{"compound": "BiAuO2", "space_group": "P2_1/m", "system": "temperature: 600 K", "method": "r2SCAN+rVV10", "third-order force as a percentage of the second-order force for classical thermal displacements": 25, "four-phonon percentage of the total scattering rate of heat-carrying phonons": 16, "percentage contribution of tunneling to thermal conductivity": 12}
{"compound": "CrTeS4", "space_group": "P2/m", "system": "temperature: 600 K", "method": "r2SCAN+rVV10", "third-order force as a percentage of the second-order force for classical thermal displacements": 21, "four-phonon percentage of the total scattering rate of heat-carrying phonons": 8, "percentage contribution of tunneling to thermal conductivity": 3}